Li4WO5 (space group I4)
functional: revTPSS
remark: doubtful: it includes the strain energy of another functional's geometry
ΔHf: -2.14 eV per atom

Hf6PdGa2 (space group P-62m)
functional: DFT (LDA)
DOS within ~0.2 eV of EF: 0.965 states/eV per atom

CH4N6 (space group P21/c)
functional: r²SCAN+rVV10
formation energy relative to the convex hull: 275 meV/atom
cohesive energy Ec: 4.10 eV per atom
ρ: 1.69 g/cm^3

Sc4AsS4 (space group I4/m)
functional: DFT (r2SCAN)
zz component of the Sc electric-field-gradient tensor in its principal axis system: 1.05 ×10²¹ V/m²
(Vxx − Vyy)/Vzz at the Sc site: 0.56
magnitude of the Sc quadrupole coupling constant: 5.60 MHz
highest zero-field quadrupole resonance frequency of the Sc nuclei: 1.16 MHz
zz component of the As electric-field-gradient tensor in its principal axis system: 8.71 ×10²¹ V/m²
(Vxx − Vyy)/Vzz at the As site: 0.00

Ti3Zn2Sn (space group Cmmm)
functional: DFT (r2SCAN)
elastic constant C11: 176 GPa
elastic constant C12: 84.3 GPa
elastic constant C13: 70.6 GPa
elastic constant C22: 172 GPa
elastic constant C23: 69.8 GPa
elastic constant C33: 191 GPa

MgBeSi2As4 (space group I-4), (100) surface
functional: DFT (r2SCAN)
valence band maximum below the vacuum level: 4.90 eV

CaLaGa2 (space group Amm2)
functional: DFT (r2SCAN)
zz component of the Ca electric-field-gradient tensor in its principal axis system: 0.50 ×10²¹ V/m²
(Vxx − Vyy)/Vzz at the Ca site: 0.50
magnitude of the Ca quadrupole coupling constant: 0.489 MHz
highest zero-field quadrupole resonance frequency of the Ca nuclei: 0.102 MHz
zz component of the La electric-field-gradient tensor in its principal axis system: 1.30 ×10²¹ V/m²
(Vxx − Vyy)/Vzz at the La site: 0.29

Cs2CdP2O7 (space group Pnma)
functional: hybrid DFT (HSE06)
high-frequency dielectric constant: 2.41
refr. index: 1.55
double refraction: 0.021
reflectivity below the band gap: 0.047
electronic part of the polarisability (αel): 17.4 Å³ per formula unit

LaCo2 (space group P6/mmm)
functional: DFT (r2SCAN)
R at λ = 450 nm: 56 %
R at λ = 550 nm: 58 %
R at λ = 633 nm: 60 %
R at λ = 650 nm: 58 %

Sc2V2C3 (space group C2/m)
functional: DFT (r2SCAN)
ε2 at 0.5 eV excluding the intraband (Drude) term: 21
ε2 at 0.75 eV excluding the intraband (Drude) term: 30
ε2 at 1 eV excluding the intraband (Drude) term: 27
ε2 at 1.25 eV excluding the intraband (Drude) term: 21
ε2 at 1.5 eV excluding the intraband (Drude) term: 21
ε2 at 2 eV excluding the intraband (Drude) term: 15

KMg4Sb3 (space group P4/mmm)
functional: hybrid DFT (HSE06)
lowest optical-branch frequency at the BZ center (negative for an imaginary mode): 40.06 cm^-1

Mg4AsSe2Cl (space group I4/mmm)
functional: DFT (PBEsol)
theoretical bandgap: 1.29 eV

DySnO3Cl (space group C2/m)
functional: hybrid DFT (HSE06)
remark: 4f levels left out
theoretical min. direct gap: 5.02 eV

LaPd3Au2 (space group P6/mmm)
functional: DFT (r2SCAN)
unscreened free-electron (Drude) plasma energy: 4.22 eV
lowest principal unscreened plasma frequency: 3.14 eV
lowest volume plasmon energy Ep: 7.79 eV
localized surface plasmon resonance quality factor −ε1/ε2 at 633 nm: 0.09
fraction of incident sunlight absorbed by an opaque specimen: 41 %
daylight transmission at 10 nm thickness: 24 %

hexagonal Na3P (space group P63/mmc)
functional: DFT (r2SCAN)
number of electrons in occupied 3p states per P atom: 4.8
centroid of the occupied P 3p PDOS (E_VBM = 0): -0.81 eV

Ba2Rh3IrSn4 (space group P-4m2), neutral V_Rh center (4-fold site), 30-atom supercell, referenced to the pure elements
functional: GAM
remark: doubtful: it includes the strain energy of another functional's geometry
ΔEf: 0.77 eV

F-43m AlSb (111)B/P6_3/mmc MoSe2 (0001) junction
functional: r²SCAN+rVV10
W_sep: 0.404 J/m2
shortest distance across the interface: 2.51 Å
interfacial dipole: 0.357 eV

MgTi3Ni4 (space group R-3m)
functional: DFT (r2SCAN)
cell volume per atom: 13.5 A^3/atom

post-perovskite magnesium metasilicate, 300 K
functional: DFT (r2SCAN)
median group velocity of heat-carrying phonons along the direction of lowest thermal conductivity: 4.9 km s⁻¹
median heat-carrier lifetime in the least thermally conductive direction: 8.6 ps

Fe3As (space group Pm-3n)
functional: SOGGA
cell volume per atom: 11.5 A^3/atom

ZnCrVO4 (space group Imma)
functional: r²SCAN+U
magnetization M: 0.14 μB per atom

vertical PtSeS/MoTeS heterostructure of monolayers
functional: r²SCAN+rVV10 with HSE06 band edges
remark: this method failed a lab check: barrier for holes
valence band lineup (MoTeS measured from PtSeS): 0.506 eV

PtRh2Te6 (space group P-31m)
functional: r²SCAN+rVV10
worst-axis resistivity scaling figure of merit ρ0 × λ: 25.6 ×10⁻¹⁶ Ω m²

La2Pd2In3 (space group C2/m)
functional: DFT (r2SCAN)
R at λ = 450 nm: 50 %
R at λ = 550 nm: 55 %
R at λ = 633 nm: 60 %
R at λ = 650 nm: 60 %

TaPtAl (space group F-43m)
functional: HSE12
theoretical minimum direct band gap: 1.430 eV
directional harmonic mean hole mass ⟨1/mh*⟩⁻¹: 0.278 m_0

Cd5HgZn2Se8 (space group P3m1)
functional: DFT (PBEsol)
theoretical bandgap: 0.16 eV

nickel orthovanadate (Ni3V2O8) (space group Cmce)
functional: r²SCAN+U
bulk modulus: 142 GPa
observed: bulk modulus 139 GPa (orthorhombic kagome staircase, 298 K, third-order Birch-Murnaghan fit, synchrotron X-ray diffraction)

Zr3Rh2PdAlIn2 (space group Amm2), (001)-plane biaxial strain: +2%, cell clamped out of plane
functional: DFT (r2SCAN)
DOS within ~0.2 eV of EF: 0.517 states/eV per atom
energy relative to the unstrained structure: 12.98 meV/atom
mean in-plane normal stress in the tension-positive convention: 5.303 GPa

Ca4Cu5Si3 (space group Cm)
functional: DFT (r2SCAN)
cell volume per atom: 18.3 A^3/atom

Ni3IrO5 (space group P-1)
functional: r²SCAN+U
theoretical min. direct gap: 0.68 eV

C16H8Ag2F6N2O4 (space group C2/c)
functional: r²SCAN+rVV10
average atomic basin volume of silver from Bader analysis: 20.2 Å3
average atomic basin volume of carbon from Bader analysis: 8.6 Å3
average atomic basin volume of oxygen from Bader analysis: 15.3 Å3
average atomic basin volume of nitrogen from Bader analysis: 12.4 Å3
average atomic basin volume of hydrogen from Bader analysis: 5.6 Å3
average atomic basin volume of fluorine from Bader analysis: 14.7 Å3

ordered Hf0.5Zr0.5Cu (space group P4mm)
functional: PET-OMAD-S (machine-learned potential)
lowest optical-branch frequency at the BZ center (negative for an imaginary mode): 125.2 cm^-1